## cubic GaSb, +2.25% shear strain between [110] and [001]
MACE-MPA-0 (machine-learned potential) results
minimum optical phonon frequency ω_min at the Γ point (imaginary modes negative): 197.9 cm^-1

## a-Al₅₀N₅₀, ytterbium substitutional on aluminum, mean over sites
HSE results
remark: this method missed its lab check in oxides; a learned potential made the glass; only 1 of 6 sites gave a value
vertical level position in the gap measured from EV, charge change +1 to 0: 0.60 eV
Ec − E_vert(+1→0): 3.01 eV

## Sc3RhPd2 [P4/mmm]
r²SCAN results
remark: metallic, and in good metals electrons carry most of the heat
bulk-to-shear modulus ratio: 3.29
speed of sound (longitudinal): 5.06 km/s
vt: 2.35 km/s
average sound speed v_avg: 2.65 km/s
characteristic Debye temperature Θ: 304 K
amorphous limit of the lattice thermal conductivity: 0.81 W m⁻¹ K⁻¹

## CaAuZn2Sn [I4mm]
rMS-RPBEl results
cell volume per atom: 22 A^3/atom

## C15H16INO [P-1]
HSE results
calculated minimum direct band gap: 2.47 eV
calculated band-gap energy (incl. SOC): 2.25 eV
calculated SOC-corrected minimum direct gap: 2.28 eV

## rhombohedral LuInSe₂ [R3̄m, rhombohedral]
r²SCAN results
cell volume per atom: 27 A^3/atom

## monoclinic La₆Bi₂AsTe₃ [C2/m, monoclinic]
r2SCAN+rVV10 results
11 component of the elastic stiffness tensor in Voigt notation: 133 GPa
12 component of the elastic stiffness tensor in Voigt notation: 18.3 GPa
13 component of the elastic stiffness tensor in Voigt notation: 22.8 GPa
22 component of the elastic stiffness tensor in Voigt notation: 101 GPa
23 component of the elastic stiffness tensor in Voigt notation: 59.3 GPa
33 component of the elastic stiffness tensor in Voigt notation: 93.8 GPa

## rhombohedral SbAsTeSe₂ [R3m, rhombohedral], tin substitutional on arsenic
r2SCAN+rVV10 with HSE06 band edges results
N_unpaired (q = 0): 1
N_unpaired (q = -1): 0.00

## orthorhombic Sc₆IrIn₅ [Immm, orthorhombic]
r²SCAN results
reflectivity (450 nm): 50 %
reflectivity (550 nm): 48 %
reflectivity (633 nm): 49 %
reflectivity (650 nm): 49 %

## monoclinic V₂Te₃ [P2₁/m, monoclinic]
r²SCAN results
enthalpy of formation: -0.6 eV/atom

## Rb2WO4 [C2/m], interstitial O, in the growth that favours it most
r2SCAN with HSE06 band edges results
charge-state +3 formation energy (EF at the VB maximum): 1.43 eV
charge-state +2 formation energy (EF at the VB maximum): 1.84 eV
charge-state +1 formation energy (EF at the VB maximum): 1.26 eV
charge-state 0 formation energy (EF at the VB maximum): 1.92 eV
charge-state -1 formation energy (EF at the VB maximum): 5.24 eV
charge-state -2 formation energy (EF at the VB maximum): 10.13 eV

## trigonal TiTa₃V₈ [P3m1, trigonal], neutral tantalum vacancy defect (next to 1 Ta, 3 Ti and 12 V), 36-atom cell
r2SCAN+rVV10 results
near-Fermi-level density of states (DOS, window half-width ≈ 0.4 eV): 1.147 states/eV per atom

## Cs2Te [Pnma], holes
HSE06 + spin-orbit coupling results
peak relaxation-time-normalized power factor at 300 K: 5.4 ×10¹⁰ W/(m K² s)
peak relaxation-time-normalized power factor at 600 K: 7.9 ×10¹⁰ W/(m K² s)
peak relaxation-time-normalized power factor at 900 K: 8.8 ×10¹⁰ W/(m K² s)

## orthorhombic Ba₂ZrO₃ [Immm, orthorhombic]
r²SCAN results
bulk modulus: 83 GPa

## tetragonal In₃N₂As [I4̄m2, tetragonal]
DFT-LDA results
bulk modulus: 100 GPa

## hexagonal K₃Sb
r²SCAN results
mass per unit volume: 2.31 g cm⁻³
energy relative to competing phases: -72 meV/atom
cohesive energy: 1.83 eV/atom
observed: density = 2.35 g/cm³ (hexagonal, calculated from crystal structure)

## rhombohedral Na₃TmCl₆ [R3̄, rhombohedral]
r2SCAN+rVV10 shifted to the HSE06 gap results
refractive index n (λ → ∞): 1.64
electronic contribution to the dielectric constant: 2.70
index of refraction at 589 nm: 1.67
long-wavelength birefringence: 0.011
birefringence (λ = 589 nm): 0.012
νd: 43

## orthorhombic HfPtAl₂ [Cmcm, orthorhombic]
r²SCAN results
unscreened Drude plasma energy: 4.16 eV
lowest unscreened intraband plasma energy over electric-field directions: 3.90 eV
lowest plasmon frequency: 18.44 eV
negative of the ratio of the real to the imaginary part of the permittivity at 633 nm: 0.00
αs (opaque sample): 44 %
daylight transmittance of a 10 nm film: 21 %

## monoclinic BaNi₂S₄ [P2₁/m, monoclinic]
r²SCAN results
principal component of the electric field gradient at the barium site: -3.48 ×10²¹ V/m²
EFG asymmetry parameter η at the Ba site: 0.95
magnitude of e²qQ/h at the Ba site: 19.9 MHz
highest ν_NQR(Ba): 11.3 MHz

## triclinic IrNb₁₅S₃₂ [P1, triclinic]
r²SCAN results
remark: the magnetic order is undecided
magnetic moment: 0.0 Bohr magnetons per atom

## cubic Hg₃Ge₂₃ [Pm3̄n, cubic]
r2SCAN+rVV10 results
magnetic moment: 0.0 Bohr magnetons per atom

## monoclinic Ge(TeO₃)₂ [P2₁/c, monoclinic]
G0W0@r2SCAN, before the exciton results
calculated QP gap Eg (G₀W₀, no e–h interaction): 6.28 eV

## I4/mmm ZrAl3(001) on Pm-3m BaSnO3(100), fit 3
r2SCAN+rVV10 results
remark: this method failed a lab check: work of separation
W_sep: 2.59 J/m2

## CoFe2Se4 [C2/m]
GGA-PBEsol results
cell volume per atom: 15 A^3/atom